DFT results

| Compound | Symmetry | Method | Unit cell volume [Å³] | Number of formula units Z |
|---|---|---|---|---|
| KNbO<sub>3</sub> | Pm-3m | r2SCAN+D4 | 63.55 | 1 |